Simulation summary

With r2SCAN meta-GGA, we obtain for GaB2As2Sb [Imm2] (+1% biaxial strain in the (100) plane) a distance from B to its farthest first-shell neighbor of 2.319 Å and an out-of-plane strain ε_⊥ for the (100) orientation of -0.807 %.